SrNi2Si (space group Pmmn) / PBEsol / cell volume V 143.9 Å³ / number of atoms in the cell 8 / volume per atom 17.99 Å³
MgSbAlTe4 (space group I-4) / PBE0 / volume of the conventional unit cell 493.1 Å³ / number of atoms in the cell 14
27R-silicon carbide (space group R3m) / SOGGA / unit cell volume (hexagonal axes, Z = 27) 556.1 Å³ / volume per atom 10.30 Å³
3R-zirconium dichloride (space group R3m) / HSEsol / cell volume (hexagonal axes, 9 atoms) 202.0 Å³
LaMo2Ge2C (space group P4/mmm) / PBEsol / unit cell volume 99.46 Å³ / number of formula units Z 1
cubic rubidium germanium bromide (space group Pm-3m) / LDA / conventional cell volume 154.8 Å³ / number of formula units Z 1
TiCo6Al6 (space group Immm) / SevenNet-l3i5 (machine-learned potential) / unit cell volume (Z = 2) 333.0 Å³
CsNiWCl6 (space group P-6m2) / r²SCAN+U+rVV10 / unit cell volume (18 atoms) 532.6 Å³ / volume per atom 29.59 Å³
WGa12 (space group Im-3) / PET-OMat-S (machine-learned potential) / volume of the unit cell (Z = 2) 460.6 Å³ / volume per atom 17.72 Å³
Ba2HfSnO6 (space group Fm-3m) / r2SCAN / volume of the unit cell 572.8 Å³ / number of formula units Z 4 / volume per atom 14.32 Å³
dimolybdenum nitride (space group P42/mnm) / PBEsol / volume of the conventional unit cell 72.85 Å³ / number of formula units Z 2
defect chalcopyrite mercury thiogallate / PBEsol / volume of the conventional unit cell (Z = 2) 311.2 Å³
cobalt digermanide (space group Cmce) / PET-OMat-S (machine-learned potential) / volume of the unit cell 351.8 Å³ / number of atoms in the cell 24
MgLaYAl (space group P-43m) / MACE-MPA-0 (machine-learned potential) / unit-cell volume (16 atoms) 434.9 Å³
scandium aluminate (space group R-3c) / RPBE / cell volume V (hexagonal axes) 298.2 Å³ / number of formula units Z 6
silicon clathrate VIII / r2SCAN / unit cell volume 1018 Å³ / number of atoms in the cell 46 / volume per atom 22.14 Å³
CdZnS2 (space group I-42d) / Stillinger-Weber (force field) / volume of the conventional unit cell 355.4 Å³ / number of atoms in the cell 16
RuBi2 (space group Pnnm) / PET-MAD-S 1.6 (machine-learned potential) / conventional cell volume 144.1 Å³ / number of formula units Z 2
Nb8Cu (space group I4/mmm) / HISS / volume of the unit cell 311.1 Å³ / number of atoms in the cell 18 / volume per atom 17.28 Å³
Sc5Al2Sb7 (space group C2/m) / r2SCAN / unit cell volume 707.2 Å³ / number of formula units Z 2
antiperovskite Ca3PbO (space group Pm-3m) / r2SCAN / volume of the conventional unit cell 113.2 Å³ / number of formula units Z 1
Ca2Pt (space group Fd-3m) / r²SCAN+rVV10 / unit cell volume 1514 Å³ / number of atoms in the cell 48 / volume per atom 31.55 Å³
BePbHgSe3 (space group Cm) / r2SCAN / volume of the conventional unit cell 325.3 Å³ / number of formula units Z 2
Rb2GeClBr3 (space group Immm) / r2SCAN / volume of the unit cell (Z = 2) 490.1 Å³